{"formula": "Ba2O6SeSr", "sg": "Fm-3m", "xc": "r2SCAN", "maximum polar-mode LO frequency ωLO [cm-1]": 689}
{"formula": "AuBS2", "sg": "C2/c", "xc": "r2SCAN and r2SCAN+rVV10", "maximum polar-mode LO frequency ωLO [cm-1]": 730}
{"formula": "GeSeTe3Zr", "sg": "Cmc21", "xc": "r2SCAN and r2SCAN+rVV10", "maximum polar-mode LO frequency ωLO [cm-1]": 251}
{"formula": "ZnInGaTeSe3", "sg": "P1", "xc": "r2SCAN and r2SCAN+rVV10", "maximum polar-mode LO frequency ωLO [cm-1]": 256}
{"formula": "Li4N3Ta", "sg": "Ibca", "xc": "r2SCAN", "maximum polar-mode LO frequency ωLO [cm-1]": 876}
{"formula": "CaClHO", "sg": "P63mc", "xc": "r2SCAN", "maximum polar-mode LO frequency ωLO [cm-1]": 3752}
{"formula": "AgAlHg2S4", "sg": "I-42m", "xc": "r2SCAN", "maximum polar-mode LO frequency ωLO [cm-1]": 446}
{"formula": "InTeSe", "sg": "P21/c", "xc": "r2SCAN and r2SCAN+rVV10", "maximum polar-mode LO frequency ωLO [cm-1]": 198}
{"formula": "bixbyite Al2O3", "sg": "Ia-3", "xc": "r2SCAN", "maximum polar-mode LO frequency ωLO [cm-1]": 886}
{"formula": "Cu2Ga2TeS3", "sg": "C2", "xc": "r2SCAN", "maximum polar-mode LO frequency ωLO [cm-1]": 363}
{"formula": "MoO8TiY2", "sg": "I-4", "xc": "r2SCAN", "maximum polar-mode LO frequency ωLO [cm-1]": 888}
{"formula": "Ga4GeSb2Te", "sg": "I-42m", "xc": "r2SCAN and r2SCAN+rVV10", "maximum polar-mode LO frequency ωLO [cm-1]": 278}
{"formula": "HfPd4Sb4Ti2", "sg": "I-42m", "xc": "r2SCAN", "maximum polar-mode LO frequency ωLO [cm-1]": 243}
{"formula": "AsBaF7", "sg": "P-1", "xc": "r2SCAN", "maximum polar-mode LO frequency ωLO [cm-1]": 742}
{"formula": "Ag2GeSe2S", "sg": "Cmc21", "xc": "r2SCAN and r2SCAN+rVV10", "maximum polar-mode LO frequency ωLO [cm-1]": 358}
{"formula": "Ba3SrS4", "sg": "Cmmm", "xc": "r2SCAN and r2SCAN+rVV10", "maximum polar-mode LO frequency ωLO [cm-1]": 268}
{"formula": "ClF3Sn2", "sg": "P213", "xc": "r2SCAN", "maximum polar-mode LO frequency ωLO [cm-1]": 461}
{"formula": "HK3MoOS4", "sg": "Pmn21", "xc": "r2SCAN and r2SCAN+rVV10", "maximum polar-mode LO frequency ωLO [cm-1]": 2630}
{"formula": "LiSiBO4", "sg": "I-4", "xc": "r2SCAN", "maximum polar-mode LO frequency ωLO [cm-1]": 1182}
{"formula": "Cs2ErF6Na double perovskite", "xc": "r2SCAN", "maximum polar-mode LO frequency ωLO [cm-1]": 432}
{"formula": "Ca3Cl3P perovskite", "xc": "r2SCAN and r2SCAN+rVV10", "maximum polar-mode LO frequency ωLO [cm-1]": 351}
{"formula": "In2AlP3", "sg": "I-4m2", "xc": "r2SCAN", "maximum polar-mode LO frequency ωLO [cm-1]": 434}
{"formula": "CrPO4", "sg": "Imma", "xc": "r2SCAN+U and HSE06", "maximum polar-mode LO frequency ωLO [cm-1]": 1295}
{"formula": "KTe2Y", "sg": "R-3m", "xc": "r2SCAN and r2SCAN+rVV10", "maximum polar-mode LO frequency ωLO [cm-1]": 197}